First-principles data

When tetragonal Sc₅SiS₄ (I4/m) is calculated with anisotropic Eliashberg theory in r2SCAN, the superconducting temperature by anisotropic Eliashberg theory in r2SCAN, with any correction for spin-orbit coupling is 0.2 K.
We ran PET-MAD-S 1.6+D3(BJ) (machine-learned potential) on tetragonal ordered Na₀.₅Li₁.₅S (P4̄m2) and found that its mean lattice thermal conductivity at 300 K is 3.536 W/(m K), its lattice thermal conductivity across the c axis at 300 K is 3.993 W/(m K), its lattice thermal conductivity along the c axis at 300 K is 2.623 W/(m K) and its mean lattice thermal conductivity at 300 K with a single isotope of each element is 3.580 W/(m K).
We ran r2SCAN meta-GGA on monoclinic NiGa (C2/m) and found that its electrons per atom (filled shells, Ni 3d) is 8.9, its band centre from the Fermi level (filled shells, Ni 3d) is -2.10 eV, its electrons per atom (filled shells, Ga 4s) is 1.2, its band centre from the Fermi level (filled shells, Ga 4s) is -7.01 eV, its electrons per atom (filled shells, Ga 4p) is 2.3 and its band centre from the Fermi level (filled shells, Ga 4p) is -4.12 eV.
We ran r2SCAN meta-GGA on hexagonal SrZr₃N₄ (P6₃/mmc) and found that its bulk modulus is 204 GPa.